Computed values

## MoTe2 (space group P21/m)
r2SCAN+D4 results
magnetic moment per formula unit: 0.00 μB

## Ba1 Fe1 Ni1 P2 (space group I-4m2, tetragonal)
DFT-r2SCAN results
total spin moment: 0.00 μB per formula unit

## Np3 O12 Rb2 Zr1 (space group R-3m, rhombohedral)
r2SCAN+U results
net moment per formula unit: 0.00 μB

## Ge2 W1 (space group Pnma, orthorhombic)
DFT-r2SCAN results
net moment per formula unit: 0.00 μB

## BaNb2O6 (space group P4)
DFT-r2SCAN results
total spin moment per formula unit: 0.00 μB

## Li4Mn5Ni3O16 (space group Cm)
PBE+U results
remark: another spin order may be lower
magnetic moment per formula unit: 19.01 μB

## CaRhCrO4 (space group P212121)
DFT-r2SCAN results
net moment per formula unit: 0.00 μB

## Co1 Mo1 P4 Tc1 (space group Cm, monoclinic)
DFT-r2SCAN results
magnetic moment: 0.00 μB/formula unit